DFT results

Rb$_3$TaS$_4$ (Pnma, no. 62), window: 120 400 / r2SCAN+rVV10 / Raman scattering efficiency of the strongest peak in the 120–400 cm⁻¹ range: 95.3 10⁻⁹ per cm and steradian / total Raman scattering efficiency in the 120–400 cm⁻¹ range (excluding LO modes): 465.8 10⁻⁹ per cm and steradian / area of the most intense Raman band in the 120–400 cm⁻¹ range as a percentage of the full-spectrum area: 11 % / highest zone-centre vibrational wavenumber excluding the longitudinal-optical (LO) shift: 447 1/cm